trigonal Ge3 N8 Si3 (P3), Al_Ge defect (site 1 of 2), on 1 of 6 sublattice sites by DFT (r2SCAN) => a-axis length 7.988 Å, c-axis length 5.790 Å, average distance from the dopant site to its 4 nearest neighbors 1.847 Å, change in cell volume per atom 0.246 %
AlGaAs (Al content 62.5%)/In0.1875Al0.8125As0.4375P0.5625 heterostructure (substrate: GaAs(001)) by HSE06 + spin-orbit coupling => valence band offset ΔE_v (positive if lower in In0.1875Al0.8125As0.4375P0.5625) 0.358 eV, computed energy gap of Al0.625Ga0.375As 1.955 eV, computed energy gap of In0.1875Al0.8125As0.4375P0.5625 2.006 eV
cubic LiCl(100)/cubic BaS(100) interface by r2SCAN+rVV10 with HSE06 band edges => valence band offset ΔE_v (positive if lower in BaS) -2.57 eV, conduction band offset ΔE_c (positive if lower in BaS) 2.26 eV
SrAl2Si2 (P-3m1) by DFT (r2SCAN) => average phonon frequency 233 cm⁻¹, Θ_D from the first moment of the phonon DOS 447 K, largest phonon DOS gap 28 cm⁻¹, zero-point energy 43.4 meV/atom, specific heat at constant volume at 298 K 0.560 J g⁻¹ K⁻¹
trigonal tungsten sulfoselenide (P-3m1) by Boltzmann equation in r2SCAN+D4 => proportion of κ_L due to wave-like phonon tunnelling at room temperature (Boltzmann equation, r2SCAN) 0.00 %, average lattice thermal conductivity at room temperature from the Boltzmann transport equation with r2SCAN 55.04 W/(m K), average frequency-normalised phonon broadening at room temperature from r2SCAN including dispersion interactions 0.2 %, worst-direction phonon thermal conductivity k_ph at room temperature (Boltzmann transport, r2SCAN) 1.86 W/(m K), ratio of the largest to the smallest principal lattice thermal conductivity at room temperature in r2SCAN with van der Waals interactions 43.9
Fm-3m Al(110) on F-43m SiGe(110) by r2SCAN+rVV10 (remark: this method failed a lab check: work of separation) => work of interfacial separation 1.81 J/m2
cubic magnesium cadmium telluride Mg3CdTe4 (P-43m), F_Te defect, optimal growth conditions for forming the defect by r2SCAN+rVV10 with HSE06 band edges => defect formation energy at mid-gap 1.83 eV
CsKYb2P2 (P4mm) by r2SCAN+rVV10 => single-axis rms displacement u_rms (Cs, 298 K) 0.169 Å, single-axis rms displacement u_rms (K, 298 K) 0.219 Å, single-axis rms displacement u_rms (Yb, 298 K) 0.120 Å, single-axis rms displacement u_rms (P, 298 K) 0.124 Å